{"formula": "hexagonal NiCo₂SiGe", "sg": "P-6m2", "case": "under 6 GPa", "xc": "PBEsol", "ρ_ab (phonon-limited, 300 K) [μΩ cm]": 11.58, "phonon resistivity ρ_ph parallel to c at T = 300 K [μΩ cm]": 21.39, "electron-phonon coupling parameter": 0.201, "300 K electron mean free path [nm]": 8.408}
{"formula": "rhombohedral ZrNb₅N₆", "sg": "R32", "xc": "r2SCAN", "ρ_ab (phonon-limited, 300 K) [μΩ cm]": 26.06, "phonon resistivity ρ_ph parallel to c at T = 300 K [μΩ cm]": 38.46, "electron-phonon coupling parameter": 0.225, "300 K electron mean free path [nm]": 7.701}
{"formula": "tetragonal NbTiC₂", "sg": "P4/mmm", "case": "using the ZrTiC₂ cell parameters", "xc": "PBEsol", "ρ_ab (phonon-limited, 300 K) [μΩ cm]": 25.85, "phonon resistivity ρ_ph parallel to c at T = 300 K [μΩ cm]": 22.80, "electron-phonon coupling parameter": 0.646, "300 K electron mean free path [nm]": 4.270}
{"formula": "YPd2Al", "sg": "P63/mmc", "xc": "PBEsol", "ρ_ab (phonon-limited, 300 K) [μΩ cm]": 13.65, "phonon resistivity ρ_ph parallel to c at T = 300 K [μΩ cm]": 23.52, "electron-phonon coupling parameter": 0.360, "300 K electron mean free path [nm]": 8.079}
{"formula": "tetragonal Mo₄CuGa", "sg": "I422", "xc": "r2SCAN", "ρ_ab (phonon-limited, 300 K) [μΩ cm]": 97.25, "phonon resistivity ρ_ph parallel to c at T = 300 K [μΩ cm]": 58.45, "electron-phonon coupling parameter": 0.434, "300 K electron mean free path [nm]": 3.441}
{"formula": "TaCuGe", "sg": "P4/nmm", "xc": "r2SCAN", "ρ_ab (phonon-limited, 300 K) [μΩ cm]": 38.94, "phonon resistivity ρ_ph parallel to c at T = 300 K [μΩ cm]": 28.32, "electron-phonon coupling parameter": 0.329, "300 K electron mean free path [nm]": 12.92}
{"formula": "Ta2NbN3", "sg": "P-62c", "xc": "r2SCAN", "ρ_ab (phonon-limited, 300 K) [μΩ cm]": 12.53, "phonon resistivity ρ_ph parallel to c at T = 300 K [μΩ cm]": 12.35, "electron-phonon coupling parameter": 0.118, "300 K electron mean free path [nm]": 31.54}
{"formula": "rhombohedral SrNiCu₂", "sg": "R3m", "xc": "r2SCAN", "ρ_ab (phonon-limited, 300 K) [μΩ cm]": 4.878, "phonon resistivity ρ_ph parallel to c at T = 300 K [μΩ cm]": 19.98, "electron-phonon coupling parameter": 0.152, "300 K electron mean free path [nm]": 20.80}
{"formula": "tetragonal ordered Sr₀.₅Ca₁.₅Li", "sg": "P4mm", "xc": "r2SCAN", "ρ_ab (phonon-limited, 300 K) [μΩ cm]": 11.49, "phonon resistivity ρ_ph parallel to c at T = 300 K [μΩ cm]": 11.80, "electron-phonon coupling parameter": 0.187, "300 K electron mean free path [nm]": 15.41}
{"formula": "tetragonal PtAu", "sg": "P4/nmm", "experiment": "Au0.5Pt0.5 (alloy): resistivity = 43.5 μΩ cm (quenched single-phase solid solution, approximate maximum near 50% Au)", "xc": "PBEsol", "ρ_ab (phonon-limited, 300 K) [μΩ cm]": 9.314, "phonon resistivity ρ_ph parallel to c at T = 300 K [μΩ cm]": 12.06, "electron-phonon coupling parameter": 0.409, "300 K electron mean free path [nm]": 11.72}
{"formula": "hexagonal ordered Ti₃In₀.₅Ga₀.₅", "sg": "P-6m2", "xc": "PBEsol", "remark": "doubtful", "ρ_ab (phonon-limited, 300 K) [μΩ cm]": 105.4, "phonon resistivity ρ_ph parallel to c at T = 300 K [μΩ cm]": 38.89, "electron-phonon coupling parameter": 0.285, "300 K electron mean free path [nm]": 4.423}